Simulation summary

compound & symmetry & method & result \\
\hline
Hg3BeSe4 & I-42m & HSE06 + spin-orbit coupling & intrinsic Seebeck coefficient along the a axis at 600 K -490 uV/K; intrinsic Seebeck coefficient along the a axis at 900 K -326 uV/K; Sc (undoped, 600 K) -459 uV/K; Sc (undoped, 900 K) -296 uV/K \\
Na2CaGe & Fm-3m & OFR2 & theoretical bandgap 0.2 eV \\
K2Sn2O3 & Pnma & HSE & theoretical bandgap 3.4 eV \\
NiPdIrO6 & P-31c & r2SCAN+U & O NQCC (absolute value) 6.28 MHz; highest ν_NQR(O) 1.83 MHz \\